Computed values

compound  space group  method  total magnetic moment [μB per formula unit]
monoclinic Fe6PdPt3 intermetallic  P21/m  r²SCAN  20.08